hexagonal RbGd₃F₁₀ (P6₃mc) (at a temperature of 300 K) was studied in DFT (r2SCAN), where its a-axis phonon thermal conductivity κ_ph equals 1.6 W/m·K, its κ_L along b equals 1.6 W/m·K and its κ_ph ∥ c equals 1.6 W/m·K.
Within r2SCAN+rVV10, monoclinic CuOsCl₆ (C2/m) (at a temperature of 300 K) is found to have an a-axis phonon thermal conductivity κ_ph of 2.6 W/m·K, a κ_L along b of 0.68 W/m·K and a κ_ph ∥ c of 6.4 W/m·K.
orthorhombic ordered BaTe₀.₈Se₀.₂ (Immm) (at a temperature of 300 K) was studied in r2SCAN+rVV10, where its phonon thermal conductivity (κ_ph) equals 4.5 W/m·K, its monoisotopic lattice thermal conductivity equals 4.5 W/m·K, its κ_lat (grain size 100 nm) equals 3.2 W/m·K, its phonon thermal diffusivity equals 4.6 mm²/s, its ρc_v equals 0.98 MJ/(m³ K) and its heat-capacity-weighted relative anharmonic linewidth (% of phonon frequency) equals 1.2.
Within DFT (r2SCAN), triclinic SrGa₂(P₂O₇)₂ (P1̄) (at a temperature of 600 K) is found to have a phonon thermal conductivity (κ_ph) of 1.8 W/m·K, a monoisotopic lattice thermal conductivity of 1.8 W/m·K, a κ_lat (grain size 100 nm) of 1.7 W/m·K, a phonon thermal diffusivity of 0.61 mm²/s, a ρc_v of 3.00 MJ/(m³ K) and a heat-capacity-weighted relative anharmonic linewidth (% of phonon frequency) of 4.1.
Within r2SCAN+rVV10, francisite-type BiCu₃O₂(SeO₃)₂I (at a temperature of 300 K) is found to have a phonon thermal conductivity (κ_ph) of 2.0 W/m·K, a monoisotopic lattice thermal conductivity of 2.0 W/m·K, a κ_lat (grain size 100 nm) of 1.6 W/m·K, a phonon thermal diffusivity of 0.91 mm²/s, a ρc_v of 2.20 MJ/(m³ K) and a heat-capacity-weighted relative anharmonic linewidth (% of phonon frequency) of 2.8.
Within DFT (r2SCAN), orthorhombic CrAsTe (Pca2₁) (at a temperature of 300 K) is found to have an a-axis phonon thermal conductivity κ_ph of 14 W/m·K, a κ_L along b of 13 W/m·K and a κ_ph ∥ c of 15 W/m·K.
tetragonal Sr₂Cu₃O₄Cl₂ (I4/mmm) (at a temperature of 300 K) was studied in DFT (r2SCAN), where its phonon thermal conductivity (κ_ph) equals 4.1 W/m·K, its monoisotopic lattice thermal conductivity equals 4.1 W/m·K, its κ_lat (grain size 100 nm) equals 3.3 W/m·K, its phonon thermal diffusivity equals 2.0 mm²/s, its ρc_v equals 2.08 MJ/(m³ K) and its heat-capacity-weighted relative anharmonic linewidth (% of phonon frequency) equals 2.8.
cubic TiFeRuSn (F4̄3m) (at a temperature of 300 K) was studied in DFT (r2SCAN), where its phonon thermal conductivity (κ_ph) equals 16 W/m·K, its monoisotopic lattice thermal conductivity equals 17 W/m·K, its κ_lat (grain size 100 nm) equals 10 W/m·K, its phonon thermal diffusivity equals 6.0 mm²/s, its ρc_v equals 2.62 MJ/(m³ K) and its heat-capacity-weighted relative anharmonic linewidth (% of phonon frequency) equals 0.34.
monoclinic Ag₂Al₂Se₃S (C2) (at a temperature of 300 K) was studied in DFT (r2SCAN), where its a-axis phonon thermal conductivity κ_ph equals 0.71 W/m·K, its κ_L along b equals 0.70 W/m·K and its κ_ph ∥ c equals 0.63 W/m·K.
tetragonal MgZn₂WN₄ (I4̄2m) (at a temperature of 600 K) was studied in DFT (r2SCAN), where its phonon thermal conductivity (κ_ph) equals 17 W/m·K, its monoisotopic lattice thermal conductivity equals 17 W/m·K, its κ_lat (grain size 100 nm) equals 8.5 W/m·K, its phonon thermal diffusivity equals 5.5 mm²/s, its ρc_v equals 3.06 MJ/(m³ K) and its heat-capacity-weighted relative anharmonic linewidth (% of phonon frequency) equals 2.2.
Within DFT (r2SCAN), monoclinic YGeF₇ (P2₁/c) (at a temperature of 300 K) is found to have a phonon thermal conductivity (κ_ph) of 3.2 W/m·K, a monoisotopic lattice thermal conductivity of 3.2 W/m·K, a κ_lat (grain size 100 nm) of 2.4 W/m·K, a phonon thermal diffusivity of 1.2 mm²/s, a ρc_v of 2.58 MJ/(m³ K) and a heat-capacity-weighted relative anharmonic linewidth (% of phonon frequency) of 2.2.
Ag2PdO2 (Immm) (at 300 K) was studied in DFT (r2SCAN), where its a-axis phonon thermal conductivity κ_ph equals 9.4 W/m·K, its κ_L along b equals 4.0 W/m·K and its κ_ph ∥ c equals 0.75 W/m·K.
Within DFT (r2SCAN), monoclinic LiHo₃Ge₂O₈F₂ (C2/c) (at a temperature of 300 K) is found to have a phonon thermal conductivity (κ_ph) of 2.7 W/m·K, a monoisotopic lattice thermal conductivity of 2.7 W/m·K, a κ_lat (grain size 100 nm) of 2.0 W/m·K, a phonon thermal diffusivity of 1.0 mm²/s, a ρc_v of 2.65 MJ/(m³ K) and a heat-capacity-weighted relative anharmonic linewidth (% of phonon frequency) of 2.8.
orthorhombic CaGaO(BO₃) (Ccc2) (at a temperature of 300 K) was studied in DFT (r2SCAN), where its phonon thermal conductivity (κ_ph) equals 3.5 W/m·K, its monoisotopic lattice thermal conductivity equals 3.5 W/m·K, its κ_lat (grain size 100 nm) equals 2.5 W/m·K, its phonon thermal diffusivity equals 1.7 mm²/s, its ρc_v equals 2.08 MJ/(m³ K) and its heat-capacity-weighted relative anharmonic linewidth (% of phonon frequency) equals 2.5.
Within DFT (r2SCAN), Na4Ga3Ge3O12I (P-43n) (at 600 K) is found to have a phonon thermal conductivity (κ_ph) of 1.4 W/m·K, a monoisotopic lattice thermal conductivity of 1.4 W/m·K, a κ_lat (grain size 100 nm) of 1.1 W/m·K, a phonon thermal diffusivity of 0.61 mm²/s, a ρc_v of 2.21 MJ/(m³ K) and a heat-capacity-weighted relative anharmonic linewidth (% of phonon frequency) of 6.4.
RbTlO2 (R-3m) (at 300 K) was studied in DFT (r2SCAN), where its a-axis phonon thermal conductivity κ_ph equals 4.6 W/m·K, its κ_L along b equals 4.6 W/m·K and its κ_ph ∥ c equals 3.1 W/m·K.